Computed values

r2SCAN+rVV10 gives Si5C in P3m1 a conventional cell volume of 100.1 Å³ and a number of formula units Z of 1.

PBE+D3(BJ) predicts that ordered Cs0.5Rb0.5F in No. 123 has a conventional cell volume (4 atoms) of 90.47 Å³.

r²SCAN gives Hf3CuN3Se2 in No. 166 a conventional cell volume (hexagonal axes, 54 atoms) of 810.0 Å³.

r²SCAN predicts that AlTb3 in No. 221 has a conventional cell volume of 107.6 Å³ and a number of formula units Z of 1.

SevenNet-l3i5 (machine-learned potential) predicts that ordered Hf0.5Ti0.5O2 in No. 65 has a conventional cell volume of 140.5 Å³ and a number of atoms in the cell of 12.

PET-OMat-S (machine-learned potential) gives ZnTiLaGe2 in No. 119 a conventional cell volume of 205.1 Å³ and a number of atoms in the cell of 10.

r2SCAN+rVV10 predicts that AlNiLaMg in No. 36 has a conventional cell volume (Z = 4) of 322.4 Å³ and a volume per atom of 20.15 Å³.

r²SCAN predicts that Th2SrN2F4 in No. 164 has a conventional cell volume of 142.7 Å³, a number of atoms in the cell of 9 and a volume per atom of 15.85 Å³.

WC predicts that Cu2PtMg in No. 123 has a conventional cell volume (4 atoms) of 53.64 Å³.

PBE+D3(BJ) predicts that AlGaN2 in No. 156 has a conventional cell volume of 134.6 Å³ and a number of formula units Z of 3.

r2SCAN+rVV10 predicts that GeBr2 in P21/m has a conventional cell volume of 205.9 Å³, a number of formula units Z of 2 and a volume per atom of 34.31 Å³.

BEEF-vdW predicts that TiZrGe2Sb2 in No. 99 has a conventional cell volume (6 atoms) of 122.2 Å³.

HSE predicts that Tl2Li2STe2Se in No. 5 has a conventional cell volume of 469.8 Å³ and a number of atoms in the cell of 16.

GGA-PBEsol gives SnCdCuAgSeS3 in No. 1 a conventional cell volume (Z = 1) of 183.5 Å³.

HISS predicts that Mo8Ti in No. 139 has a conventional cell volume (18 atoms) of 275.8 Å³.

GGA-PBEsol gives AuSr2P in No. 225 a conventional cell volume of 408.1 Å³, a number of formula units Z of 4 and a volume per atom of 25.51 Å³.

PET-MAD-S 1.6 (machine-learned potential) predicts that V3TiC4 in No. 25 has a conventional cell volume of 94.86 Å³, a number of formula units Z of 1 and a volume per atom of 11.86 Å³.

HSE predicts that AlNi2Ti3 in No. 123 has a conventional cell volume of 85.81 Å³ and a number of atoms in the cell of 6.

GGA-PBEsol predicts that Na3AsSe3 in No. 161 has a conventional cell volume (hexagonal axes, 42 atoms) of 1024 Å³.

GGA-PBEsol predicts that D022 Al3V in No. 139 has a conventional cell volume of 115.4 Å³ and a number of atoms in the cell of 8.

r²SCAN predicts that Zn4MgS4Se in No. 160 has a conventional cell volume (hexagonal axes, 30 atoms) of 623.7 Å³ and a volume per atom of 20.79 Å³.

r²SCAN predicts that Mo2WH3 in Cmcm has a conventional cell volume of 209.5 Å³ and a number of atoms in the cell of 24.

GGA-PBE predicts that TiAl3-type InPd3 in I4/mmm has a conventional cell volume of 131.8 Å³ and a number of atoms in the cell of 8.

r²SCAN gives Al3HfMg4B4 in No. 156 a conventional cell volume (Z = 1) of 176.0 Å³ and a volume per atom of 14.67 Å³.